Simulation summary

| Formula | Symmetry | System | Theory | Remark | Result |
|---|---|---|---|---|---|
| ordered CsW1.5Mo1.5Se3 | P-6 | - | r2SCAN+rVV10 | - | enthalpy of formation -0.75 eV atom⁻¹ |
| CeMgTcN3 | P2_1/m | - | r2SCAN | - | electron band mass 2.00 m_0 |
| P-3m1 PdTe2(0001) on I4/mmm SnF4(001) | - | - | r2SCAN+rVV10 | this method failed a lab check: work of separation | ideal work of separation (W_sep) 0.257 J/m^2 |
| TiV2 | Cmmm | - | PBEsol | - | lowest zone-centre optic mode frequency (negative when imaginary) 114.8 cm⁻¹ |
| BaGa2Te4 | Cccm | - | r2SCAN+rVV10 | - | square root of the a-axis mean-square displacement of Te at 298 K 0.119 angstrom; Te rms displacement from equilibrium along b, ⟨u_b²⟩^(1/2), at 298 K 0.123 angstrom; u_rms,∥c(Te, 298 K) 0.123 angstrom |
| V4Al23 | P6_3/mmc | (0001)-oriented surface, 3 Al termination above V and, on the other side, 4 Al termination above 3 Al | r2SCAN | - | γ_avg 1.31 J/m^2; mean surface stress (f_xx + f_yy)/2 (tension positive) 2.7 N/m |
| ZnBeSe2 | P-4m2 | temperature: 300, grain: 20 | r2SCAN+rVV10 | - | r2SCAN Boltzmann-transport lattice thermal conductivity κ_l along the best-conducting direction at 300 K 25.59 W m-1 K-1; lattice contribution to the thermal conductivity at 300 K (directional average, single isotope per element, r2SCAN + BTE) 26.07 W m-1 K-1; four-phonon scattering fraction for heat-carrying modes at 300 K from the Boltzmann transport equation with r2SCAN 10.0 %; Λ_50 at 300 K (phonon BTE, r2SCAN) 112.9 nm; lattice thermal conductivity along the a axis at 300 K from the Boltzmann transport equation with r2SCAN 25.59 W m-1 K-1; b-axis lattice thermal conductivity at 300 K from the Boltzmann transport equation with r2SCAN 25.59 W m-1 K-1 |
| PbCl2-type BaF2 | - | H at an interstitial site (H(i)), in the growth limit that most favours this defect | r2SCAN with HSE06 band edges | - | charge-state +1 formation energy (E_F at the VB maximum) -3.10 eV; charge-state 0 formation energy (E_F at the VB maximum) 3.52 eV; charge-state -1 formation energy (E_F at the VB maximum) 8.65 eV |
| Mg2NiAg | P4/mmm | - | HSE12s | - | density of electronic states g(E) within roughly 0.2 eV on either side of the Fermi level 0.352 states/eV per atom; average Fermi velocity 8.234 10⁵ m/s |
| Mn3PtGa2 | P-6m2 | (11-20)-oriented surface | r2SCAN | - | work function φ 4.60 eV |
| TiSn3S4Te4 | C2 | - | rev-vdW-DF2 | - | density of electronic states g(E) within roughly 0.4 eV on either side of the Fermi level 0.420 states/eV per atom |
| UCu2As2 | P-3m1 | Sn substituting for As, 1 in 18 | PBEsol | - | ΔE_sub 1.81 eV |
| BaAg2SnS2Se2 | C2 | +2% biaxial strain in (001), no Poisson relaxation | TM | - | E_strained − E_unstrained 4.607 meV per atom; average in-plane stress (tensile positive) 1.468 GPa |
| ErCrTeO6 | P-31c | temperature: 300, mass of: Er, mass: 141.0 | Boltzmann equation in r2SCAN+U, with Er's mass set to 141 | without scattering by spins | orientation-averaged phonon thermal conductivity at 300 K from the Boltzmann transport equation using r²SCAN+U and a modified mass for one element 12.97 W m-1 K-1; largest principal value of the r2SCAN+U BTE lattice thermal conductivity tensor at 300 K after mass substitution on one element 13.70 W m-1 K-1; minimum over directions of the lattice thermal conductivity κ_l at 300 K from r2SCAN+U Boltzmann transport with mass substitution on one element 11.51 W m-1 K-1; κ_L,max/κ_L,min at 300 K with the mass of one element modified (r²SCAN+U, BTE) 1.19; average isotopically pure lattice thermal conductivity at 300 K (BTE, r2SCAN+U, atomic mass of one element modified) 13.14 W m-1 K-1; a-axis phonon thermal conductivity κ_ph at T = 300 K (Boltzmann transport, r2SCAN with Hubbard U, one element's mass artificially changed) 13.70 W m-1 K-1 |
| SrCa2Ge6 | P6/mmm | - | r2SCAN | - | bare plasma frequency ω_pl 5.19 eV; rms electron group velocity at E_F 7.72 ×10⁵ m/s; figure of merit ρ_0λ 15.4 ×10⁻¹⁶ Ω m²; ħω_p,min 3.67 eV; highest plasma frequency ω_p in any direction 5.80 eV; best-axis ρλ 12.8 ×10⁻¹⁶ Ω m² |
| Y2O2(CN2) | P-3m1 | hole carriers | r2SCAN+SOC | - | Seebeck coefficient α for a doping density of 1e+18/cm³ at 300 K 750 μV K⁻¹; Seebeck coefficient α for a doping density of 1e+19/cm³ at 300 K 552 μV K⁻¹; Seebeck coefficient α for a doping density of 1e+20/cm³ at 300 K 353 μV K⁻¹; Seebeck coefficient α for a doping density of 1e+21/cm³ at 300 K 155 μV K⁻¹ |
| Cs2PtF6 | Fm-3m | - | r2SCAN | - | distance to the convex hull 0.0 meV per atom; cohesive energy of the solid 3.77 eV atom⁻¹; density 5.18 g/cm^3; formation energy with SOC -2.419 eV atom⁻¹ |
| Sc2Ni2Si3 | Cmcm | without spin polarization | r2SCAN | - | calculated band-gap energy 0.00 eV |
| FeIr3Zn2 | Cmmm | (010)-oriented surface, film 6.3 angstroms in thickness | r2SCAN | - | calculated band-gap energy 0.00 eV |
| ordered Ba0.5Sr0.5RhSi | P4mm | - | r2SCAN+rVV10 | - | λ at the reflectance dip 440 nm; dip reflectivity R_dip 29 % |
| Sr2Au5Ga3 | P-4m2 | - | r2SCAN | - | gold 5d occupation number per atom 9.7; barycentre of the filled part of the Au 5d band referenced to the Fermi energy -4.62 eV; gallium 4s occupation number per atom 1.2; barycentre of the filled part of the Ga 4s band referenced to the Fermi energy -6.64 eV; gallium 4p occupation number per atom 2.5; barycentre of the filled part of the Ga 4p band referenced to the Fermi energy -3.19 eV |
| Na3LaOs2Si2O12 | P2_1 | - | HSE06 | - | calculated band-gap energy 2.19 eV |
| Ba3Mn2S6 | I4/mmm | at 300 K | r2SCAN+rVV10 | - | cubic anharmonic force as a percentage of the harmonic force at classical thermal displacements 22; four-phonon share of heat-carrying phonon scattering in per cent 8; tunnelling contribution as a percentage of thermal conductivity 7 |
| Zr3Zn2O | P4_132 | - | r2SCAN | - | enthalpy of formation -1.13 eV atom⁻¹ |